Calculated properties

According to r2SCAN meta-GGA, TaV2 Laves phase (space group Fd-3m) has a lowest optical phonon at the zone centre (negative if imaginary) of 133.6 cm⁻¹. According to GGA-PBEsol, epsilon-TiH2 (space group I4/mmm) has a lowest optical phonon at the zone centre (negative if imaginary) of 1144 cm⁻¹. According to PET-MAD-S 1.6 (machine-learned potential), Ta2MoN3 (space group P-6m2) has a lowest optical phonon at the zone centre (negative if imaginary) of 105.6 cm⁻¹. At the GGA-PBEsol level, AlB2-type MgB2 (-0.8% biaxial strain in the (11-20) plane) shows a lowest optical phonon at the zone centre (negative if imaginary) of 348.5 cm⁻¹, an electron-phonon coupling constant λ of 0.578 and an electrons' mean free path at 300 K of 20.64 nm. When unstrained MgB2 (P6/mmm) is measured, the electron–phonon coupling constant is 0.9 (by McMillan's formula, from measured Tc and average phonon energy, mu* = 0.1 assumed).